(201)-oriented TaBaO₂N surface (space group P4/mmm) by band alignment in G0W0 (on r2SCAN's bands) → surface ionization energy (G0W0) 4.74 eV, surface electron affinity from one-shot GW 3.19 eV
(111)-oriented InY₃O₆ surface (space group Ia-3), against: water by band alignment in G0W0 (on r2SCAN's bands) → surface ionization energy (G0W0) 7.59 eV, surface electron affinity from one-shot GW 3.07 eV, G₀W₀ band-edge margin for HER at pH 7 0.96 eV, O₂/H₂O redox energy at pH 7 relative to the G0W0 quasiparticle VBM 2.33 eV, G₀W₀ minimum band-edge margin for overall water splitting at neutral pH on the lowest-energy surface 0.96 eV
(010)-oriented GaZnAgS₃ surface (space group Cm) by band alignment in G0W0 (on r2SCAN's bands) → surface ionization energy (G0W0) 6.54 eV